hcp Au in P63/mmc by r²SCAN -> total DOS at the Fermi energy calculated with SOC 0.31 per eV per atom
intermetallic Hf2AgAu in Pmma by r²SCAN -> total DOS at the Fermi energy calculated with SOC 0.45 per eV per atom
intermetallic SrAu in Cmcm by r²SCAN -> total DOS at the Fermi energy calculated with SOC 0.66 per eV per atom
La2RhTe in P21/m by r2SCAN+rVV10 -> total DOS at the Fermi energy calculated with SOC 0.47 per eV per atom
LaPdSn4 in Cmcm by r²SCAN -> total DOS at the Fermi energy calculated with SOC 0.47 per eV per atom
intermetallic IrCu3 in P4/nmm by r²SCAN -> total DOS at the Fermi energy calculated with SOC 0.40 per eV per atom, cohesive energy per atom with spin-orbit coupling (SOC) 4.48 eV/atom
intermetallic ScIrPtSn in F-43m by r²SCAN -> total DOS at the Fermi energy calculated with SOC 0.57 per eV per atom
intermetallic Hf3Mn2In3 in P-62m by r²SCAN -> total DOS at the Fermi energy calculated with SOC 0.53 per eV per atom
HgGaI in P3m1 by r2SCAN+rVV10 -> total DOS at the Fermi energy calculated with SOC 0.05 per eV per atom
tantalum niobium gold carbide Ta2Nb4Au3C3 in C2/c by r²SCAN -> total DOS at the Fermi energy calculated with SOC 0.51 per eV per atom
intermetallic V4W4Mo5 in C2/m by r²SCAN -> total DOS at the Fermi energy calculated with SOC 0.48 per eV per atom
EuPdPb2 in Cmcm by r²SCAN -> total DOS at the Fermi energy calculated with SOC 0.58 per eV per atom
intermetallic MoPt6Al in P4/mmm by r²SCAN -> total DOS at the Fermi energy calculated with SOC 0.54 per eV per atom
intermetallic Pt2Zn in I4/mmm by r²SCAN -> total DOS at the Fermi energy calculated with SOC 0.41 per eV per atom, cohesive energy per atom with spin-orbit coupling (SOC) 4.33 eV/atom
thallium copper sulfide TlCu3S3 in Pm-3n by r²SCAN -> total DOS at the Fermi energy calculated with SOC 0.62 per eV per atom
yttrium neptunium oxide Y3Np2O10 in C2/m by r²SCAN -> total DOS at the Fermi energy calculated with SOC 0.19 per eV per atom
Ca3Pu2TaN6 in C2/m by r²SCAN -> total DOS at the Fermi energy calculated with SOC 0.35 per eV per atom
intermetallic W5Pt3 in Cmmm by r²SCAN -> total DOS at the Fermi energy calculated with SOC 0.58 per eV per atom, cohesive energy per atom with spin-orbit coupling (SOC) 6.76 eV/atom
tantalum phosphide TaP in I4_1md by r²SCAN -> total DOS at the Fermi energy calculated with SOC 0.04 per eV per atom, cohesive energy per atom with spin-orbit coupling (SOC) 6.48 eV/atom
cerium rhenium nitride Ce3ReN6 in Cmc2_1 by r²SCAN -> total DOS at the Fermi energy calculated with SOC 0.87 per eV per atom
yttrium telluride YTe in P4/nmm by r2SCAN+rVV10 -> total DOS at the Fermi energy calculated with SOC 0.48 per eV per atom
intermetallic Co2RhIr in I-4m2 by r²SCAN -> total DOS at the Fermi energy calculated with SOC 1.11 per eV per atom, cohesive energy per atom with spin-orbit coupling (SOC) 5.17 eV/atom
intermetallic TiPt4Zn2Ga in P4/mmm by r²SCAN -> total DOS at the Fermi energy calculated with SOC 0.33 per eV per atom
LaPdPtAl in P-6m2 by r²SCAN -> total DOS at the Fermi energy calculated with SOC 0.48 per eV per atom